Simulation summary

V-W-Cr compound VW2Cr3 (P4/mmm), (101) slab, 11.2 Å film by PBEsol+DMFT → electronic specific heat coefficient 13.026 mJ/(mol K²)
Ca-Rh-Al compound CaRh2Al2 (P4/nmm) by PBEsol+DMFT → electronic specific heat coefficient 4.140 mJ/(mol K²)
CuBiTiS4 (copper bismuth titanium sulfide) (Imma), on the lattice of CuBiHfS4 by PBEsol+DMFT → electronic specific heat coefficient 0.385 mJ/(mol K²)
Co-Al-Sn compound Co2AlSn2 (P-3m1) by PBEsol+DMFT → electronic specific heat coefficient 5.240 mJ/(mol K²)
L12 Ni3Ga by PBEsol+DMFT → electronic specific heat coefficient 23.492 mJ/(mol K²) [expt.: Sommerfeld coefficient = 24 mJ/(mol K²) (Cu3Au type)]
Ir-Rh-Pt compound Ir3RhPt2 (P3m1) by PBEsol+DMFT (remark: doubtful: the result may have an error that comes from the set-up or the analysis) → electronic specific heat coefficient 26.574 mJ/(mol K²)
C54 TiGe2 (Fddd) by PBEsol+DMFT → electronic specific heat coefficient 2.904 mJ/(mol K²)
Sr-Co-Sn compound SrCo2Sn2 (I4/mmm) by PBEsol+DMFT → electronic specific heat coefficient 11.740 mJ/(mol K²)
PtNi2Ge4 (R-3m), (0001) surface, 16.9 Å film by PBEsol+DMFT → electronic specific heat coefficient 6.006 mJ/(mol K²)
B2 rhodium aluminide (RhAl) (Pm-3m) by PBEsol+DMFT → electronic specific heat coefficient 1.176 mJ/(mol K²)
Ba-Co-Ga compound Ba2CoGa (R3m), +1% uniaxial strain along [11-20] by PBEsol+DMFT → electronic specific heat coefficient 11.848 mJ/(mol K²)
V2MoSe4Te2 (P-6m2) by PBEsol+DMFT → electronic specific heat coefficient 35.775 mJ/(mol K²)
Co-Au-In-Sn compound Co2Au10InSn3 (Cm) by PBEsol+DMFT → electronic specific heat coefficient 53.44 mJ/(mol K²)
Hf-Co-Zn compound Hf4CoZn (P4/mmm) by PBEsol+DMFT → electronic specific heat coefficient 15.636 mJ/(mol K²)
MoSeTe (P-3m1) by PBEsol+DMFT → electronic specific heat coefficient 3.330 mJ/(mol K²)
Ti2TaVN2 (titanium tantalum vanadium nitride) (P4mm), -0.5% biaxial strain in the (100) plane by PBEsol+DMFT → electronic specific heat coefficient 10.008 mJ/(mol K²)
NbMoPt6 (P4/mmm), -1.5% biaxial strain in the (001) plane, other dimensions held by PBEsol+DMFT → electronic specific heat coefficient 38.920 mJ/(mol K²)
ruthenium sesquioxide (Ru2O3) (C2/m) by PBEsol+DMFT → electronic specific heat coefficient 6.405 mJ/(mol K²)
MgRhSi2 (magnesium rhodium silicide) (P21/m) by PBEsol+DMFT → electronic specific heat coefficient 3.192 mJ/(mol K²)
SrTiSb (strontium titanium antimonide) (I4/mmm) by PBEsol+DMFT → electronic specific heat coefficient 13.656 mJ/(mol K²)
NiCo5Ge3 (P63/mcm) by PBEsol+DMFT → electronic specific heat coefficient 45.990 mJ/(mol K²)
MgPdPtGe2 (I-4m2) by PBEsol+DMFT → electronic specific heat coefficient 4.575 mJ/(mol K²)
Ir2NiO6 (iridium nickel oxide) (P42/mnm) by PBEsol+DMFT → electronic specific heat coefficient 23.355 mJ/(mol K²)
Mn-Ga-Al compound Mn4GaAl (Cmmm) by PBEsol+DMFT → electronic specific heat coefficient 22.962 mJ/(mol K²)
CaRh3SnGe (P-6m2) by PBEsol+DMFT → electronic specific heat coefficient 6.714 mJ/(mol K²)
Co7Pt (Fm-3m) by PBEsol+DMFT → electronic specific heat coefficient 145.28 mJ/(mol K²)
Mg-Ir-Rh compound Mg6Ir2Rh, slab model of the (0001) surface, about 8 Å thick (on the ordered crystal's own axes), with Hg for the outermost Mg by PBEsol+DMFT → electronic specific heat coefficient 12.447 mJ/(mol K²)
Nb4AuSiC2 (P-6m2) by PBEsol+DMFT → electronic specific heat coefficient 11.544 mJ/(mol K²)
Co-Ni-Cu-Sn compound CoNiCuSn2 (P3m1) by PBEsol+DMFT → electronic specific heat coefficient 8.525 mJ/(mol K²)
Pt6Ni5Zn (Immm), (001) surface, 5.7 Å film by PBEsol+DMFT → electronic specific heat coefficient 104.81 mJ/(mol K²)
Ni-Co-Pt compound Ni3Co4Pt3 (P3m1) by PBEsol+DMFT → electronic specific heat coefficient 181.2 mJ/(mol K²)
ErTiGe, (001) film, about 8 Å thick, with Y for the outermost Er by PBEsol+DMFT → electronic specific heat coefficient 8.148 mJ/(mol K²)